First-principles data

At the DFT-PBEsol level, InRh2V2 (No. 139) shows a unit cell volume (10 atoms) of 145.2 Å³. According to DFT-PBEsol, Ag5PBr2 (No. 166) has a unit cell volume (hexagonal axes, 24 atoms) of 518.0 Å³. At the PET-MAD-S 1.6 (machine-learned potential) level, NbInPb2O6 (No. 123) shows a unit cell volume of 138.5 Å³ and a number of atoms in the cell of 10. At the PBE+rVV10L level, GaZnFeCr (No. 99) shows a unit cell volume of 53.18 Å³, a number of formula units Z of 1 and a volume per atom of 13.29 Å³. According to BEEF-vdW, RhLaO3 (No. 62) has a unit cell volume of 260.4 Å³ and a number of formula units Z of 4. According to PET-OMAD-S (machine-learned potential), InGa3P2As2 (Cm) has a unit cell volume of 362.5 Å³ and a number of formula units Z of 2. According to r²SCAN+rVV10, SbAs3Te6 (No. 160) has a unit cell volume (hexagonal axes) of 881.7 Å³, a number of atoms in the cell of 30 and a volume per atom of 29.39 Å³. According to DFT-r2SCAN, TiPtPd2 (Cmcm) has a unit cell volume (16 atoms) of 237.8 Å³ and a volume per atom of 14.87 Å³.